compound & space group & method & result \\
\hline
niobium nickel silicide NbNiSi & Pnma & r2SCAN & unit cell volume 160.7 Å³; number of atoms in the cell 12 \\
GaAl3SbAs3 & Pmm2 & PBEsol & unit cell volume 193.8 Å³; number of formula units Z 1 \\
RuNiAl3 & I4mm & r2SCAN & cell volume (10 atoms) 130.5 Å³; volume per atom 13.05 Å³ \\
AsCsKMg2Sb & Imm2 & r²SCAN+SOC & volume of the conventional unit cell 781.3 Å³; number of formula units Z 4; volume per atom 32.56 Å³ \\
thallium barium iodide TlBaI3 & Cmcm & r²SCAN+rVV10 & unit cell volume 915.2 Å³; number of atoms in the cell 20; volume per atom 45.76 Å³ \\
wurtzite InAs & P63mc & r²SCAN+D3(BJ) & volume of the unit cell (Z = 2) 112.3 Å³; volume per atom 28.08 Å³ \\
NbNiGe2Si2 & C2 & PBEsol & unit cell volume 173.7 Å³; number of formula units Z 2; volume per atom 14.48 Å³ \\
calcium silver vanadium fluoride CaAg11V12F72 & C2/m & r2SCAN & cell volume 2834 Å³; number of formula units Z 2; volume per atom 14.76 Å³ \\
K2Zr2W13Bi2 intermetallic & P4/nmm & r²SCAN+rVV10 & volume of the unit cell (38 atoms) 895.7 Å³ \\
GeO8Si3 & Pmmm & rigid-ion Morse (force field) & cell volume V 103.4 Å³; number of formula units Z 1; volume per atom 8.613 Å³ \\
niobium tungsten sulfide NbWS & P4/nmm & r2SCAN & unit cell volume 101.6 Å³; number of atoms in the cell 6 \\
lanthanum iron osmium nitride La2FeOsN5 & P4/mmm & r2SCAN & cell volume (Z = 1) 114.8 Å³ \\